First-principles data

ScBeSi (space group No. 109) | r2SCAN meta-GGA | volume of the unit cell 181.7 Å³ | number of atoms in the cell 12
GeSi3 (space group P3m1) | PET-OMat-S (machine-learned potential) | volume of the unit cell (12 atoms) 253.7 Å³
sodium sulphide (space group No. 186) | r2SCAN+rVV10 | volume of the unit cell 267.8 Å³ | number of atoms in the cell 12
LiIO3 (space group P63) | DFT (PBEsol) | volume of the unit cell 127.3 Å³ | number of formula units Z 2
hafnium indium carbide MAX phase | DFT (PBE) | volume of the unit cell (Z = 2) 142.7 Å³
CdSnSeTe (space group No. 38) | rVV10 | volume of the unit cell 236.8 Å³ | number of formula units Z 2
Sr₃Ca₂Mg₄ (space group No. 164) | r2SCAN meta-GGA | volume of the unit cell 327.2 Å³ | number of formula units Z 1
ZrNbWN3 (space group P-3m1) | SevenNet-l3i5 (machine-learned potential) | volume of the unit cell (12 atoms) 132.1 Å³
yttria (space group No. 60) | r2SCAN meta-GGA | volume of the unit cell (20 atoms) 281.9 Å³
Hg3ZnTe4 (space group I-42m) | r2SCAN+rVV10 | volume of the unit cell 527.5 Å³ | number of formula units Z 2
ZrTiCu2Sn4 (space group P4mm) | r2SCAN meta-GGA | volume of the unit cell (8 atoms) 154.9 Å³
magnesium fluorosilicate (space group No. 148) | r2SCAN meta-GGA | volume of the unit cell (hexagonal axes) 269.0 Å³ | number of formula units Z 3 | volume per atom 11.21 Å³
VTaO₄ (space group No. 65) | DFT (PBE) | volume of the unit cell 135.4 Å³ | number of formula units Z 2
LiBaBi (space group No. 129) | HSE06 hybrid DFT | volume of the unit cell 194.9 Å³ | number of atoms in the cell 6 | volume per atom 32.48 Å³
HfTe₄ (space group No. 124) | DFT (PBEsol) | volume of the unit cell 300.2 Å³ | number of atoms in the cell 10
Ge₃Si₂C (space group No. 156) | DFT (PBEsol) | volume of the unit cell (Z = 1) 109.3 Å³
B₄N₃Sb (space group No. 44) | PBE+D3(BJ) | volume of the unit cell 214.5 Å³ | number of atoms in the cell 16
CaMgSe₂ (space group No. 160) | PET-MAD-S 1.6 (machine-learned potential) | volume of the unit cell (hexagonal axes, 12 atoms) 280.8 Å³
C₂GeSi (space group No. 156) | DFT-LDA | volume of the unit cell 92.73 Å³ | number of formula units Z 2 | volume per atom 11.59 Å³
La5LuO9 (space group Cm) | MACE-MPA-0 (machine-learned potential) | volume of the unit cell (Z = 2) 487.9 Å³
CaAg2O4 (space group I41/a) | r2SCAN meta-GGA | volume of the unit cell (28 atoms) 354.8 Å³
ErZrSbO₅ (space group No. 54) | r2SCAN+rVV10 | volume of the unit cell (Z = 4) 421.4 Å³
β-molybdenum digermanide (space group No. 139) | r2SCAN meta-GGA | volume of the unit cell (6 atoms) 90.30 Å³
VPd (space group No. 129) | MEAM (force field) (remark: doubtful: it relaxed to a cell whose proportions differ from the given one's by over 8%) | volume of the unit cell (Z = 2) 57.41 Å³
BaNa₂La (space group No. 123) | BLYP | volume of the unit cell 171.9 Å³ | number of atoms in the cell 4
CsV₂Sb₂ (space group No. 12) | r2SCAN+rVV10 | volume of the unit cell 836.4 Å³ | number of atoms in the cell 30
alpha-beryllium sulphate | r2SCAN+rVV10 | volume of the unit cell 135.1 Å³ | number of formula units Z 2
BiSb₇O₁₄ (space group No. 1) | r2SCAN meta-GGA | volume of the unit cell 325.0 Å³ | number of formula units Z 1 | volume per atom 14.77 Å³
chalcopyrite magnesium silicon arsenide (space group No. 122) | PET-OMat-S (machine-learned potential) | volume of the unit cell (Z = 4) 385.8 Å³
HfSnMoTe₆ (space group No. 143) | r2SCAN+rVV10 | volume of the unit cell 2172 Å³ | number of atoms in the cell 72 | volume per atom 30.16 Å³
tetragonal SrNbO₃ | PET-OMat-S (machine-learned potential) | volume of the unit cell (20 atoms) 271.2 Å³
rock-salt PbTe (space group Fm-3m) | DFT (PBEsol) | volume of the unit cell (Z = 4) 265.7 Å³ | volume per atom 33.21 Å³